{"formula": "SnHgAs2", "sg": "I-42d", "xc": "r2SCAN", "cell volume V [Å³]": 456.3, "number of formula units Z": 4, "volume per atom [Å³]": 28.52}
{"formula": "NiCo3Zr4Si4", "sg": "I-42m", "xc": "SevenNet-0 (machine-learned potential)", "cell volume V (Z = 2) [Å³]": 396.2}
{"formula": "B5P2As2Sb", "sg": "Imm2", "xc": "r2SCAN", "cell volume V [Å³]": 273.3, "number of atoms in the cell": 20}
{"formula": "VLiRbKTe4", "sg": "I-4", "xc": "LDA", "cell volume V [Å³]": 542.1, "number of formula units Z": 2}